Sc6MoO12 (space group No. 148), hole carriers by HSE06 + SOC -> Seebeck coefficient at 600 K (doping 1e+18 per cm³) 774 μV/K, Seebeck coefficient at 600 K (doping 1e+19 per cm³) 576 μV/K, Seebeck coefficient at 600 K (doping 1e+20 per cm³) 380 μV/K, Seebeck coefficient at 600 K (doping 1e+21 per cm³) 194 μV/K